Ca2MnAs2 (Cmc21)
functional: DFT-r2SCAN
elastic tensor component C44: 29.2 GPa
elastic tensor component C55: 39.2 GPa
elastic tensor component C66: 37.5 GPa

Zr3NiPd3As4 (Pm)
functional: DFT-r2SCAN
elastic tensor component C44: 64.1 GPa
elastic tensor component C55: 53.6 GPa
elastic tensor component C66: 69.9 GPa
elastic tensor component C15: -2.8 GPa
elastic tensor component C25: 3.3 GPa
elastic tensor component C35: -7.9 GPa

O7SeTeZn2 (P21)
functional: DFT-r2SCAN
elastic tensor component C46: -2.7 GPa

Al2BaMg2N4 (Cm)
functional: DFT-r2SCAN
elastic tensor component C44: 103 GPa
elastic tensor component C55: 106 GPa
elastic tensor component C66: 108 GPa
elastic tensor component C15: -14.8 GPa
elastic tensor component C25: 0.0 GPa
elastic tensor component C35: 10.1 GPa

Cu3NiS4 (I-42m)
functional: DFT-r2SCAN
elastic tensor component C11: 107 GPa
elastic tensor component C12: 79.9 GPa
elastic tensor component C13: 80.6 GPa
elastic tensor component C33: 101 GPa
elastic tensor component C44: 28.4 GPa
elastic tensor component C66: 26.2 GPa

Ge3La2Si (Imm2)
functional: DFT-r2SCAN
elastic tensor component C11: 100 GPa
elastic tensor component C12: 51.3 GPa
elastic tensor component C13: 57.5 GPa
elastic tensor component C22: 95.1 GPa
elastic tensor component C23: 68.7 GPa
elastic tensor component C33: 88.3 GPa

H3KLi2O3 (P21/m)
functional: r²SCAN+rVV10
elastic tensor component C46: -1.6 GPa

IrMoTi3 (Cmcm)
functional: DFT-r2SCAN
elastic tensor component C44: 75.6 GPa
elastic tensor component C55: 131 GPa
elastic tensor component C66: 76.9 GPa